formula	symmetry	case	functional	remark	result
Pr2O2Te	I4/mmm	interstitial Pr, in the growth that favours it most	r2SCAN with HSE06 band edges	-	formation energy (charge +3, Fermi level at VBM) 1.04 eV; formation energy (charge +2, Fermi level at VBM) 2.24 eV; formation energy (charge +1, Fermi level at VBM) 3.56 eV; formation energy (charge 0, Fermi level at VBM) 5.67 eV; formation energy (charge -1, Fermi level at VBM) 7.90 eV; formation energy (charge -2, Fermi level at VBM) 10.33 eV
cubic yttrium oxide	Ia-3, #206	Ge substitutional on Y (Ge_{Y}), Wyckoff position 8a at (0, 0, 0), chemical potentials most favourable to the defect	r2SCAN with HSE06 band edges	-	formation energy (charge +1, Fermi level at VBM) -1.46 eV; formation energy (charge 0, Fermi level at VBM) 2.65 eV; formation energy (charge -1, Fermi level at VBM) 5.76 eV
K4GeSe4	P-43n, #218	vacancy on the K sublattice (V_{K}), 8e site at (0.15, 0.15, 0.15), most favorable growth conditions for the defect	r2SCAN+rVV10 with HSE06 band edges	further charges may be stable	formation energy (charge 0, Fermi level at VBM) 0.93 eV; formation energy (charge -1, Fermi level at VBM) 2.11 eV
cubic zinc indium sulfide	-	In self-interstitial (In_{i}), at the chemical potential limit most favorable to the defect	r2SCAN with HSE06 band edges	further charges may be stable	formation energy (charge +3, Fermi level at VBM) -2.39 eV; formation energy (charge +2, Fermi level at VBM) -1.00 eV; formation energy (charge +1, Fermi level at VBM) 0.55 eV; formation energy (charge 0, Fermi level at VBM) 2.87 eV; formation energy (charge -1, Fermi level at VBM) 5.10 eV
Bi2Si3O9	P63/m, #176	N substitutional on O (N_{O}), 12i site, fractional coordinates 0.08, 0.66, 0.61, growth regime where this defect forms most readily	r2SCAN with HSE06 band edges	-	formation energy (charge +1, Fermi level at VBM) 2.77 eV; formation energy (charge 0, Fermi level at VBM) 3.54 eV; formation energy (charge -1, Fermi level at VBM) 5.46 eV
MgCdGe2As4	I-4	Al on Mg's site, in the growth that favours it most	r2SCAN+rVV10 with HSE06 band edges	further charges may be stable	formation energy (charge +1, Fermi level at VBM) -0.20 eV; formation energy (charge 0, Fermi level at VBM) 0.91 eV
Cu2SiTe3	Cc, #9	antisite Si on the Cu sublattice (Si_{Cu}), Wyckoff position 4a at (0.01, 0.25, 0.5), chemical potentials most favourable to the defect	r2SCAN+rVV10 with HSE06 band edges	-	formation energy (charge +3, Fermi level at VBM) 2.10 eV; formation energy (charge +2, Fermi level at VBM) 2.09 eV; formation energy (charge +1, Fermi level at VBM) 1.71 eV; formation energy (charge 0, Fermi level at VBM) 2.33 eV; formation energy (charge -1, Fermi level at VBM) 3.02 eV
CaFe2O4-type strontium yttrium oxide	-	Y self-interstitial (Y_{i}), at the chemical potential limit most favorable to the defect	r2SCAN with HSE06 band edges	further charges may be stable	formation energy (charge -3, Fermi level at VBM) 23.91 eV
BiSb3Te6	R-3m, #166	antisite Te on the Bi sublattice (Te_{Bi}), at the chemical potential limit most favorable to the defect	r2SCAN+rVV10 with HSE06 band edges	-	formation energy (charge +1, Fermi level at VBM) 0.37 eV; formation energy (charge 0, Fermi level at VBM) 0.78 eV
Cd2Sn2AsP3	C2, #5	vacancy on the Sn sublattice (V_{Sn}), at the chemical potential limit most favorable to the defect	r2SCAN+rVV10 with HSE06 band edges	-	formation energy (charge +2, Fermi level at VBM) 1.53 eV; formation energy (charge +1, Fermi level at VBM) 1.80 eV; formation energy (charge 0, Fermi level at VBM) 1.63 eV; formation energy (charge -1, Fermi level at VBM) 3.15 eV; formation energy (charge -2, Fermi level at VBM) 4.32 eV
Sc11Nb3O24	P1, #1	vacancy on the O sublattice (V_{O}), Wyckoff position 1a at (0.47, 0.15, 0.01), chemical potentials most favourable to the defect	r2SCAN with HSE06 band edges	further charges may be stable	formation energy (charge +2, Fermi level at VBM) -5.48 eV; formation energy (charge +1, Fermi level at VBM) -1.64 eV